According to r²SCAN, harmonic, ZnAl2Se4 in I-4 has a r2SCAN ratio of the top to the bottom of the first phonon gap (1 if gapless) of 1.44, an E_ZPE (r2SCAN) of 36.5 meV/atom and a r2SCAN vibrational entropy at 298 K of 225.4 J/(mol K).
At the PBEsol+DMFT level, Co2NiAg3 in P3m1, No. 156 shows an electronic heat capacity coefficient of 77.76 mJ/(mol K²).